First-principles data

At the r2SCAN+U level, BiMnVO5 (space group P-1) shows a total magnetic moment of 0.00 μB per formula unit.